Computed values

trigonal NaMgAlCl6 [#163]
functional: r2SCAN
mean atoms-in-molecules (AIM) basin volume for Na: 9.7 Å3
mean atoms-in-molecules (AIM) basin volume for Mg: 5.5 Å3
mean atoms-in-molecules (AIM) basin volume for Al: 4.2 Å3
mean atoms-in-molecules (AIM) basin volume for Cl: 31.0 Å3

triclinic Ga2RhC4O4Cl7 [#2]
functional: r2SCAN+rVV10
first-neighbor distance r(C–O): 1.13 Å
first-neighbor distance r(Rh–C): 1.95 Å
first-neighbor distance r(Ga–Cl): 2.14 Å

monoclinic LaRhPdSn2 [#11]
functional: r2SCAN
mean atomic volume: 22.4 Å3/atom

trigonal Sr3YFe2O9 [#164]
functional: r2SCAN+U
normalized volume derivative of the magnetic moment, (V/M)(dM/dV): 0.46
K: 131 GPa

rhombohedral ordered In2S1.5Se0.5Te [#160]
functional: LDA
remark: doubtful: it includes the strain energy of another functional's geometry
enthalpy of formation: -0.44 eV/atom

monoclinic La4BiAs2P [#10]
functional: r2SCAN+rVV10
resistivity–mean free path product along the worst axis: 535 ×10⁻¹⁶ Ω m²

monoclinic Tl3Ce2MnS6 [#12]
functional: r2SCAN+rVV10
largest magnetic moment from the spin density integrated over an atomic sphere: 4.40 μB

orthorhombic SrGeOSe2 [#19]
functional: strained cells' stresses (r2SCAN+rVV10)
longitudinal modulus used as AMSET input: 52 GPa